Ti4Ta2In3C3 (C2/c)
functional: DFT (r2SCAN)
avg. Bader charge (Ti): 1.47 e
avg. Bader charge (Ta): 1.31 e
avg. Bader charge (In): -0.74 e
avg. Bader charge (C): -2.10 e

CoCrGeO6 (P42nm)
functional: r2SCAN+U
avg. Bader charge (Co): 1.63 e
avg. Bader charge (Cr): 2.17 e
avg. Bader charge (Ge): 2.58 e
avg. Bader charge (O): -1.06 e

CsBaHg4 (P6/mmm)
functional: DFT (r2SCAN)
avg. Bader charge (Cs): 0.70 e
avg. Bader charge (Ba): 1.30 e
avg. Bader charge (Hg): -0.50 e

TiNi3Ga2 (P-3m1)
functional: DFT (r2SCAN)
avg. Bader charge (Ti): 1.41 e
avg. Bader charge (Ni): -0.57 e
avg. Bader charge (Ga): 0.15 e

CsAgLaBr5 (C2/c)
functional: r2SCAN+rVV10
avg. Bader charge (Cs): 0.86 e
avg. Bader charge (Ag): 0.51 e
avg. Bader charge (La): 2.02 e
avg. Bader charge (Br): -0.68 e

BaMgCu2Si2 (P-3m1)
functional: DFT (r2SCAN)
avg. Bader charge (Ba): 1.19 e
avg. Bader charge (Mg): 1.62 e
avg. Bader charge (Cu): -0.58 e
avg. Bader charge (Si): -0.82 e

Pd3BiSe (Imma)
functional: DFT (r2SCAN)
avg. Bader charge (Pd): -0.12 e
avg. Bader charge (Bi): 0.65 e
avg. Bader charge (Se): -0.30 e

CuSe2 (Pa-3)
functional: DFT (r2SCAN)
avg. Bader charge (Cu): 0.54 e
avg. Bader charge (Se): -0.27 e

Cs2CO3 (P21/c)
functional: DFT (r2SCAN)
avg. Bader charge (Cs): 0.88 e
avg. Bader charge (C): 2.28 e
avg. Bader charge (O): -1.35 e

Y2Mo4Ga3C3 (C2/c)
functional: DFT (r2SCAN)
avg. Bader charge (Y): 1.64 e
avg. Bader charge (Mo): 0.83 e
avg. Bader charge (Ga): -0.63 e
avg. Bader charge (C): -1.57 e

RuCuZn6 (Cmmm)
functional: DFT (r2SCAN)
avg. Bader charge (Ru): -0.60 e
avg. Bader charge (Cu): -0.13 e
avg. Bader charge (Zn): 0.12 e

Sc2TiRu2 (Cmmm)
functional: DFT (r2SCAN)
avg. Bader charge (Sc): 1.16 e
avg. Bader charge (Ti): 1.44 e
avg. Bader charge (Ru): -1.88 e

Y6ZnTe3S2 (C2/m)
functional: r2SCAN+rVV10
avg. Bader charge (Y): 1.67 e
avg. Bader charge (Zn): -2.27 e
avg. Bader charge (Te): -1.46 e
avg. Bader charge (S): -1.69 e

CaFe4Ga8 (I4/mmm)
functional: DFT (r2SCAN)
avg. Bader charge (Ca): 1.32 e
avg. Bader charge (Fe): -0.07 e
avg. Bader charge (Ga): -0.13 e

Ta13Mo3 (Amm2)
functional: DFT (r2SCAN)
avg. Bader charge (Ta): 0.12 e
avg. Bader charge (Mo): -0.52 e

Ce3MnBi5 (P63/mcm)
functional: r2SCAN+rVV10
avg. Bader charge (Ce): 1.38 e
avg. Bader charge (Mn): 0.66 e
avg. Bader charge (Bi): -0.96 e